DFT results

r2SCAN meta-GGA predicts that Heusler TbAg2In has an avg. Bader charge (Tb) of 1.53 e, an avg. Bader charge (Ag) of -0.72 e and an avg. Bader charge (In) of -0.10 e.